According to r2SCAN, tetragonal B2GeMg2Rh5 (P4/mbm) has a mean Bader basin volume (Mg) of 5.3 Å³, a mean Bader basin volume (Rh) of 17.7 Å³, a mean Bader basin volume (Ge) of 12.8 Å³ and a mean Bader basin volume (B) of 7.4 Å³.
According to r2SCAN, orthorhombic Al3LaNi (Pnma) has a mean Bader basin volume (La) of 23.2 Å³, a mean Bader basin volume (Ni) of 26.7 Å³ and a mean Bader basin volume (Al) of 14.6 Å³.
At the r2SCAN level, orthorhombic Ag5IrY6 (Cmmm) shows a mean Bader basin volume (Y) of 16.5 Å³, a mean Bader basin volume (Ir) of 33.3 Å³ and a mean Bader basin volume (Ag) of 28.9 Å³.
At the r2SCAN level, tetragonal Ag4CaIn4 (I4/m) shows a mean Bader basin volume (Ca) of 14.9 Å³, a mean Bader basin volume (Ag) of 23.7 Å³ and a mean Bader basin volume (In) of 24.5 Å³.
According to r2SCAN, YbAl3(BO3)4 (R32) has a mean Bader basin volume (Yb) of 12.4 Å³, a mean Bader basin volume (Al) of 3.2 Å³, a mean Bader basin volume (B) of 1.4 Å³ and a mean Bader basin volume (O) of 12.6 Å³.
At the r2SCAN+rVV10 level, monoclinic Se4TiV (P2/m) shows a mean Bader basin volume (Ti) of 9.4 Å³, a mean Bader basin volume (V) of 9.9 Å³ and a mean Bader basin volume (Se) of 26.9 Å³.
At the r2SCAN level, monoclinic ordered Sr2MgW0.4Mo0.6O6 (C2/m) shows a mean Bader basin volume (Sr) of 15.8 Å³, a mean Bader basin volume (Mg) of 4.4 Å³, a mean Bader basin volume (W) of 8.3 Å³, a mean Bader basin volume (Mo) of 8.2 Å³ and a mean Bader basin volume (O) of 13.2 Å³.
At the r2SCAN level, orthorhombic GaSi3Y4 (Pmm2) shows a mean Bader basin volume (Y) of 17.1 Å³, a mean Bader basin volume (Ga) of 26.6 Å³ and a mean Bader basin volume (Si) of 27.7 Å³.
At the r2SCAN level, AgAuIn2O4 (P-6m2) shows a mean Bader basin volume (Ag) of 21.5 Å³, a mean Bader basin volume (Au) of 22.5 Å³, a mean Bader basin volume (In) of 11.7 Å³ and a mean Bader basin volume (O) of 12.6 Å³.
At the r2SCAN level, tetragonal AgMg2Zn (P4/mmm) shows a mean Bader basin volume (Mg) of 6.3 Å³, a mean Bader basin volume (Ag) of 30.6 Å³ and a mean Bader basin volume (Zn) of 27.5 Å³.
According to r2SCAN+rVV10, monoclinic BaBr6K2Rb3 (C2/m) has a mean Bader basin volume (Rb) of 30.3 Å³, a mean Bader basin volume (K) of 22.7 Å³, a mean Bader basin volume (Ba) of 32.8 Å³ and a mean Bader basin volume (Br) of 48.6 Å³.
At the r2SCAN level, tetragonal SbSiZr (P4/nmm) shows a mean Bader basin volume (Zr) of 14.6 Å³, a mean Bader basin volume (Si) of 19.8 Å³ and a mean Bader basin volume (Sb) of 26.8 Å³.
According to r2SCAN, monoclinic In3Mg6Zn (P21/m) has a mean Bader basin volume (Mg) of 9.0 Å³, a mean Bader basin volume (Zn) of 33.4 Å³ and a mean Bader basin volume (In) of 42.7 Å³.
At the r2SCAN level, orthorhombic GaMg5Pd6 (Immm) shows a mean Bader basin volume (Mg) of 5.5 Å³, a mean Bader basin volume (Pd) of 24.1 Å³ and a mean Bader basin volume (Ga) of 13.5 Å³.
According to r2SCAN, tetragonal BiMgRu (I4/mmm) has a mean Bader basin volume (Mg) of 6.3 Å³, a mean Bader basin volume (Ru) of 22.2 Å³ and a mean Bader basin volume (Bi) of 33.5 Å³.
At the r2SCAN+rVV10 level, NiAs-type magnesium telluride (P63/mmc) shows a mean Bader basin volume (Mg) of 6.6 Å³ and a mean Bader basin volume (Te) of 45.4 Å³.
At the r2SCAN level, trigonal AuPtSn2 (P-3m1) shows a mean Bader basin volume (Pt) of 22.5 Å³, a mean Bader basin volume (Au) of 23.3 Å³ and a mean Bader basin volume (Sn) of 20.1 Å³.
At the r2SCAN level, trigonal F6FrHgNa (P312) shows a mean Bader basin volume (Fr) of 42.3 Å³, a mean Bader basin volume (Na) of 8.4 Å³, a mean Bader basin volume (Hg) of 14.3 Å³ and a mean Bader basin volume (F) of 18.0 Å³.
According to r2SCAN, orthorhombic Ce3Ge2Rh2 (Pbcm) has a mean Bader basin volume (Ce) of 21.6 Å³, a mean Bader basin volume (Rh) of 21.2 Å³ and a mean Bader basin volume (Ge) of 23.1 Å³.
At the r2SCAN level, cubic CrMnTaTi (F-43m) shows a mean Bader basin volume (Ti) of 10.0 Å³, a mean Bader basin volume (Ta) of 17.0 Å³, a mean Bader basin volume (Cr) of 14.3 Å³ and a mean Bader basin volume (Mn) of 15.7 Å³.
According to r2SCAN, Ti5WC6 (C2/m) has a mean Bader basin volume (Ti) of 7.8 Å³, a mean Bader basin volume (W) of 11.1 Å³ and a mean Bader basin volume (C) of 11.9 Å³.
At the r2SCAN+rVV10 level, monoclinic Ba4BrPSe2 (P2/m) shows a mean Bader basin volume (Ba) of 29.0 Å³, a mean Bader basin volume (P) of 45.2 Å³, a mean Bader basin volume (Se) of 43.9 Å³ and a mean Bader basin volume (Br) of 40.3 Å³.
At the r2SCAN level, orthorhombic B2VW (Pmc21) shows a mean Bader basin volume (V) of 8.5 Å³, a mean Bader basin volume (W) of 13.4 Å³ and a mean Bader basin volume (B) of 8.4 Å³.
According to r2SCAN+U, rhombohedral CrF6Pd (R-3) has a mean Bader basin volume (Pd) of 12.2 Å³, a mean Bader basin volume (Cr) of 7.3 Å³ and a mean Bader basin volume (F) of 12.7 Å³.